Computed values

DFT (r2SCAN) gives HgCd2 in I4/mmm a real dielectric function ε1(633 nm) of -25 and an Im(ε) at 633 nm of 22.

DFT (r2SCAN) predicts that TaGa3 in I4/mmm (remark: metallic, and in good metals electrons carry most of the heat) has a κe (Wiedemann–Franz, 300 K) of 26 W/m·K, a Pugh ratio (K/G) of 1.53, a longitudinal speed of sound of 5.08 km/s, a shear-wave speed cs of 3.00 km/s, a Debye velocity of 3.32 km/s, a characteristic Debye temperature Θ of 396 K and a minimum lattice thermal conductivity of 0.99 W/m·K.

hybrid DFT (HSE06) predicts that Cs2Ba2TeO6 in C2/m has a calculated Eg of 3.67 eV.

DFT (r2SCAN) predicts that YNiIr2Al4 in R-3m has a bandwidth of hyperbolic dispersion of 0.00 eV and an average imaginary part of the interband relative permittivity (800–2500 nm) of 35.

DFT-PBEsol predicts that a molybdenum substitutional on tantalum in TaRh in P4/nmm (on 1 of 16 sublattice sites) has a substitutional energy of 0.74 eV.

r²SCAN with HSE06 band edges predicts that a beryllium substitutional on boron in Rb2SbB3O8 in P21/c (at (0.1, 0.17, 0.71) on a 4e lattice site) has a number of unpaired electrons (q = +1) of 0.00, a number of unpaired electrons (q = 0) of 1 and a number of unpaired electrons (q = -1) of 0.00.

DFT (r2SCAN) gives Mg2NiSi in P63/mmc a DOS at EF of 0.36 per eV per atom.

PET-OMAD-S (machine-learned potential) gives SrLaCu4Si4 in Cmmm a G_Hill of 62.80 GPa, an E_Hill of 154.8 GPa, a maximum zone-centre vibrational frequency of the computational cell of 359.7 cm⁻¹, a SrCu2Si2–LaCu2Si2 mixing energy (I4/mmm endmembers as reference) of -3.428 meV atom⁻¹, an isotropic Poisson ratio (VRH) of 0.233 and a polycrystalline longitudinal sound velocity of 5.519 km/s.

r²SCAN+rVV10 gives MgHgSe2 in P3m1 (at 300 K) a κL along a in a single 100 nm grain of 1.6 W/m·K, a κL along b in a single 100 nm grain of 1.6 W/m·K and a κL along c in a single 100 nm grain of 0.58 W/m·K.

r²SCAN with hybrid band edges predicts that an amorphous Si0.8P0.2O2.1/1L molybdenum diselenide gate stack (remark: a learned potential made the glass; this method failed its lab check) has a CBO (barrier for electrons) of 2.487 eV and a VBO (barrier for holes) of 4.941 eV.

r²SCAN+D3(BJ) predicts that HfSn4S4Se6 in P3m1 ((0001) biaxial strain, ε = +2%) has an optical transition energy (median) of 4.809 eV, a strain energy Es of 8.528 meV atom⁻¹ and a half-trace of the in-plane stress tensor (compression negative) of 2.717 GPa.

DFT (r2SCAN) predicts that HP3-silicon disulfide (at a temperature of 300 K) has a κ_lat of 15 W/m·K, an isotopically pure κph of 15 W/m·K, a lattice thermal conductivity κL for 100 nm grains of 8.8 W/m·K, a phonon thermal diffusivity of 9.6 mm²/s, a volumetric specific heat at constant volume of 1.51 MJ/(m³ K) and an anharmonic phonon linewidth as a percentage of phonon frequency (weighted by heat capacity) of 0.54.

DFT (r2SCAN) gives K2Al2O(OH)6 in Aea2 an Al NQCC (absolute value) of 4.07 MHz and a highest NQR transition frequency for Al of 1.17 MHz.

DFT (r2SCAN) gives TiVMo6 in P4/mmm a lightness in the CIE L*a*b* color space of 82, a CIE 1976 a* coordinate of 0.00, a color parameter b* of 3 and a CIE 1976 a,b chroma of 3.

r²SCAN+rVV10 predicts that TlPdPaS3 in Cmcm has an electron effective mass for density of states calculations of 11 m_0, an effective conduction band density of states (300 K) of 9.5e+20 cm⁻³, an energy separation to the next conduction band of 0.00 eV, a hole eff. mass of 1.6 m_0, a hole density-of-states effective mass of 2.1 m_0 and a VB effective density of states at 300 K of 7.5e+19 cm⁻³.

r²SCAN+U shifted to the HSE06 gap predicts that alluaudite Na2Fe3(PO4)3 has a calculated excess of the optical onset over the energy gap of 0.01 eV, a direct optical absorption onset E_onset at 10 μm⁻¹ of 1.10 eV, a direct absorption coefficient at 589 nm of 0.00 per μm and a η_max of an ideal 0.5 μm thick solar cell (direct transitions only) of 14.2 %.

r²SCAN+rVV10 gives ordered SnSe1.5S0.5 in P-1 an occupied S 3p band center relative to the valence band maximum of -2.21 eV.

HSE06 + spin-orbit coupling predicts that the Al0.375Ga0.625As0.8125P0.1875/Ga0.8125Al0.1875As heterojunction on GaAs(001) has an Ec(Al0.1875Ga0.8125As) - Ec(Al0.375Ga0.625As0.8125P0.1875) of -0.185 eV, an Ev(Al0.375Ga0.625As0.8125P0.1875) - Ev(Al0.1875Ga0.8125As) of -0.165 eV, a calculated bandgap of Al0.375Ga0.625As0.8125P0.1875 of 1.88 eV and a calculated bandgap of Ga0.8125Al0.1875As of 1.53 eV.

hybrid DFT (HSE06) predicts that a random substitutional alloy of W0.125Mo0.875O3 in P21/c has a calculated Eg of 2.81 eV.

DFT (r2SCAN) predicts that Na3Sc3IrO8 in R-3m has a total spin moment (SOC included) of 0.61 μB per formula unit.

DFT (r2SCAN) gives the Pb 4f core level of galena (PbS) in Fm-3m (reference: lead, in space group 225) a core-level binding energy referenced to the VBM of 137.43 eV, a core-level binding energy shift of 0.53 eV, an initial-state contribution to the core-level shift of -0.29 eV and a BE shift due to core-hole screening of 0.83 eV.

DFT (LDA) gives Pb5Ge6C in P3m1 (constrained to the Sn5Ge6C lattice) an electronic density of states near the Fermi level (within about 0.4 eV) of 0.274 states/eV per atom.

r²SCAN+rVV10 shifted to the HSE06 gap predicts that C14H12N4O3S in P21 has a refractive index n for 589 nm light polarised at 29° to the c axis of 1.66, a real part of the refractive index for E ∥ b at 589 nm of 1.99 and a principal refractive index at 589 nm (41° from a) of 2.17.

DFT (r2SCAN) predicts that Pd4CuIn in C2/m has a DOS at EF of 0.36 per eV per atom.